DFT results

Formula, Space group, Functional, Result
C15H10N2O2S, "Cc, No. 9", r2SCAN+rVV10, S-site V_zz 17.8 ×10²¹ V/m²; asymmetry parameter η of the S EFG tensor 0.93; magnitude of C_Q(S) 29.9 MHz; highest zero-field quadrupole resonance frequency of the S nuclei 16.9 MHz
TaO(PO4), "Cc, No. 9", r²SCAN, Ta-site V_zz -36.9 ×10²¹ V/m²; asymmetry parameter η of the Ta EFG tensor 0.26; magnitude of C_Q(Ta) 2827 MHz; highest zero-field quadrupole resonance frequency of the Ta nuclei 602 MHz; P-site V_zz 1.12 ×10²¹ V/m²; asymmetry parameter η of the P EFG tensor 0.82
K3ZnFe2F9, "C2, No. 5", r2SCAN+U, Zn-site V_zz -0.72 ×10²¹ V/m²; asymmetry parameter η of the Zn EFG tensor 0.17; magnitude of C_Q(Zn) 2.13 MHz; highest zero-field quadrupole resonance frequency of the Zn nuclei 0.634 MHz; Fe-site V_zz 18.4 ×10²¹ V/m²; asymmetry parameter η of the Fe EFG tensor 0.04
Y2Co2AlSn3, Cm, r²SCAN, Al-site V_zz 2.95 ×10²¹ V/m²; asymmetry parameter η of the Al EFG tensor 0.00; magnitude of C_Q(Al) 10.4 MHz; highest zero-field quadrupole resonance frequency of the Al nuclei 3.13 MHz